DFT-PBE gives InGaS3 in Cmc21 a total spin moment of 0.00 μB per formula unit.
DFT-HSE06 predicts that Bi2VO5 in Pbcn has a total spin moment of 0.00 μB per formula unit.